DFT results

crystal & symmetry & theory & result \\
\hline
Pd$_{9}$Rh$_{3}$Y$_{4}$ & Pm$\bar{3}$m, #221 & DFT-r2SCAN & volume of the conventional unit cell (Z = 2) 543.4 Å³; volume per atom 16.98 Å³ \\
In$_{2}$AuIr$_{11}$Sc$_{2}$ & I4/mmm, #139 & PET-OMat-S (machine-learned potential) & volume of the conventional unit cell 505.2 Å³; number of formula units Z 2 \\
NbGaCGe & P3m1, #156 & PET-OMat-S (machine-learned potential) & volume of the conventional unit cell (Z = 2) 132.1 Å³; volume per atom 16.51 Å³ \\
Al$_{2}$Au$_{2}$La & P4/nmm, #129 & DFT-r2SCAN & volume of the conventional unit cell (Z = 2) 208.0 Å³ \\
CaMgAuAl & C2/m & DFT-r2SCAN & volume of the conventional unit cell (Z = 4) 351.5 Å³; volume per atom 21.97 Å³ \\
Al$_{2}$TiRu$_{3}$ & P$\bar{3}$m1, #164 & SCAN & volume of the conventional unit cell 80.91 Å³; number of formula units Z 1; volume per atom 13.49 Å³ \\
SnH4 & I-43m & rev-vdW-DF2 & volume of the conventional unit cell 172.0 Å³; number of formula units Z 2 \\
Cu$_{2}$LaSi$_{3}$ & P6/mmm, #191 & DFT-HSE06 & volume of the conventional unit cell 97.48 Å³; number of formula units Z 1 \\
Au$_{8}$Ni & I4/mmm, #139 & DFT-r2SCAN & volume of the conventional unit cell (18 atoms) 302.8 Å³ \\
AuPdSrSiGe & C2, #5 & DFT-HSE06 & volume of the conventional unit cell (10 atoms) 198.3 Å³; volume per atom 19.83 Å³ \\
NaCsPo & P4/nmm, #129 & PET-MAD-S 1.6 (machine-learned potential) & volume of the conventional unit cell (Z = 2) 255.1 Å³ \\
Mo$_{2}$NiO$_{7}$ & P2$_{1}$, #4 & DFT-r2SCAN & volume of the conventional unit cell (Z = 2) 223.0 Å³ \\